DFT results

orthorhombic InAlAsBi (Pmm2, no. 25) was studied in PET-OMat-S (machine-learned potential), where its cell volume equals 125.1 Å³ and its number of atoms in the cell equals 4. Within rev-vdW-DF2, monoclinic BaAg₂HfSe₂S₂ (C2, no. 5) is found to have a unit cell volume of 423.0 Å³ and a number of formula units Z of 2. Within PET-MAD-S 1.6 (machine-learned potential), β-PbO₂ is found to have a unit cell volume (Z = 2) of 85.01 Å³. Within r²SCAN, cubic Ag₃Sn₅P₆ (I4̄3m, no. 217) is found to have a unit cell volume of 1304 Å³, a number of atoms in the cell of 56 and a volume per atom of 23.28 Å³.